Calculated properties

[r²SCAN] trigonal NaLi2LaP2 (P-3m1, no. 164), at 600 kelvin: Λ_median of heat-carrying phonons = 14 nm, median velocity of the phonons responsible for heat conduction = 2.9 km/s, median heat-carrier lifetime = 4.3 ps
[MACE-MPA-0 (machine-learned potential)] orthorhombic Mn6B2Si (Immm, no. 71), neutral B vacancy (VB) (10-fold site), 36-atom host supercell, chemical potentials taken from the elemental phases: formation enthalpy = 1.90 eV
[LDA] RhTeCl (C2/m) (remark: doubtful: it includes the strain energy of another functional's geometry): ΔH_f = -0.65 eV atom⁻¹
[r²SCAN] orthorhombic Sc2Ni3Si5 (Cmc21, no. 36): ΔH_f = -0.66 eV atom⁻¹
[r²SCAN+SOC] rhombohedral AgCoS2 (R-3m, no. 166) (remark: The undoped crystal's own electrons and holes change the coefficient by 10 μV/K or more up to 10¹⁹ per cm³ at 600 K and up to 10²⁰ at 900 K, and the second set's often at heavier doping and lower temperature too. Those values, of which some even have their sign reversed, hang on the gap, and on giving electrons and holes the same relaxation time. r2SCAN usually makes a gap too narrow. HSE06 gives these bands a gap of 1.23 eV): Seebeck coefficient S_a of the undoped material at 300 K = -779 μV/K, Seebeck coefficient S_a of the undoped material at 600 K = -418 μV/K, Seebeck coefficient S_a of the undoped material at 900 K = -308 μV/K, undoped thermopower at 300 K with ∇T along c = -574 μV/K, undoped thermopower at 600 K with ∇T along c = -377 μV/K, undoped thermopower at 900 K with ∇T along c = -313 μV/K
[HSE06] tetragonal Ba5AuZn4 (P4/mmm, no. 123), uniaxially strained by +0.75% along [100]: DOS within ~0.2 eV of E_F = 0.807 states/eV per atom, E(ε) − E(0) = 0.285 meV per atom, applied uniaxial stress (σ > 0 for tension) = 0.257 GPa
[r²SCAN] monoclinic Cu2ZrTeSeS (C2/m, no. 12): mean Bader effective charge Q_B of Cu = 0.26 e, mean Bader effective charge Q_B of Zr = 1.94 e, mean Bader effective charge Q_B of Te = -0.45 e, mean Bader effective charge Q_B of Se = -0.89 e, mean Bader effective charge Q_B of S = -1.12 e
[r²SCAN+rVV10 shifted to the HSE06 gap] rhombohedral Rb4LaNp3S8 (R-3m, no. 166): n(E ⊥ c) at 589 nm = 2.82, RI at 589 nm (along c) = 2.23
[r²SCAN] orthorhombic La2RuB10 (Pbam, no. 55): (ρλ)_max (worst transport axis) = 58.6 ×10⁻¹⁶ Ω m²
[r²SCAN] NdCdTl (P63/mmc): reflectivity at 450 nm = 50 %, reflectivity at 550 nm = 50 %, reflectivity at 633 nm = 51 %, reflectivity at 650 nm = 51 %
[r²SCAN+D3(BJ)] monoclinic Ca4AgAs (P2/m, no. 10): V/N = 33.7 Å³/atom
[r²SCAN] monoclinic NiIr2 (Cm, no. 8): Ni spin moment magnitude (with SOC) = 0.85 μB, net spin moment μ_S from a spin-orbit calculation = 1.38 μB per formula unit
[r²SCAN] trigonal PbSb2O6 (P-31m, no. 162), at 600 kelvin: intragranular κ_lat along the a axis (grain size 100 nm) = 3.3 W/m-K, b-axis κ_ph within one 100 nm crystallite = 3.3 W/m-K, intragrain lattice thermal conductivity along c for a grain size of 100 nm = 1.2 W/m-K
[r²SCAN] orthorhombic CrSn2 (Fddd, no. 70): T_CW = -895 K
[r²SCAN] orthorhombic ZrTiMoN3 (Imm2, no. 44): DOS within ~0.2 eV of E_F = 0.382 states/eV per atom, directionally averaged bare plasma frequency = 4.644 eV, (ρλ)_avg over directions = 11.67 10⁻¹⁶ Ω m²
[r²SCAN] stillwellite-type CaBPO5: EFG V_zz (Ca) = -4.92 ×10²¹ V/m², Ca-site field-gradient asymmetry parameter = 0.43, size of the Ca NMR quadrupolar coupling C_Q = 4.85 MHz, highest zero-field quadrupole resonance frequency of the Ca nuclei = 1.02 MHz, EFG V_zz (B) = -0.91 ×10²¹ V/m², B-site field-gradient asymmetry parameter = 1